Simulation summary

[v2-sregTM] SnCr (P2₁3, cubic), in the unit cell of CrGe: calculated band gap = 0.00 eV
[r²SCAN+rVV10] SnTe₅ (P2/m, monoclinic), Sn-119 Mossbauer data: isomer shift against CaSnO3 or SnO2 (Sn) = 2.65 mm/s, quadrupole splitting (Sn) = 0.32 mm/s, field gradient Vzz (Sn) = -3.66 ×10²¹ V/m², field gradient's asymmetry (Sn) = 0.49
[r²SCAN] AlCu₂Pd₄ (P1, triclinic): mean Bader charge (Pd) = -0.52 e, mean Bader charge (Cu) = 0.13 e, mean Bader charge (Al) = 1.84 e
[r²SCAN] Al₆Rh₅Fe (Immm, orthorhombic): magnetic moment = 0.00 μB per atom
[r²SCAN+U+rVV10] Mn5O9F (P1): electrons per atom (filled shells, Mn 3d) = 4.8, band centre from the valence band top (filled shells, Mn 3d) = -4.65 eV, electrons per atom (filled shells, O 2p) = 4.9, band centre from the valence band top (filled shells, O 2p) = -3.80 eV, electrons per atom (filled shells, F 2p) = 5.6, band centre from the valence band top (filled shells, F 2p) = -5.78 eV
[PET-OMAD-S (machine-learned potential)] In₂Ru₂LaC (P4/mmm, tetragonal) (remark: without LO-TO splitting): highest zone-center phonon = 367 cm⁻¹
[MACE-MPA-0 (machine-learned potential)] Al₂BiLaO₆ (P3̄m1, trigonal): volume = 13.4 Å³ per atom
[r²SCAN] Ga₄BSb₅ (R3m, rhombohedral): lowest optical phonon at the zone centre (negative if imaginary) = 36.58 cm⁻¹
[r²SCAN shifted to the HSE06 gap] CaY2RhO6 (P21/c): calculated onset above band gap = 0.14 eV, onset of direct absorption at 10 per μm = 1.87 eV, direct absorption at 589 nm = 33 per μm, efficiency of an ideal solar cell 0.5 μm thick by direct absorption = 18.6 %
[r²SCAN] LiCu2Si (Fm-3m): lowest optical phonon at the zone centre (negative if imaginary) = 137.5 cm⁻¹, electron-phonon coupling constant λ = 0.281, electrons' mean free path at 300 K = 18.50 nm
[r²SCAN with HSE06 band edges] post-perovskite MgGeO3 (Cmcm), Al on Mg's site, in the growth that favours it most: formation energy with Fermi level in mid gap = 0.35 eV
[r²SCAN] ScGe₂ (Cmcm, orthorhombic): nearest neighbours (Ge–Ge) = 2.53 Å, nearest neighbours (Sc–Ge) = 2.80 Å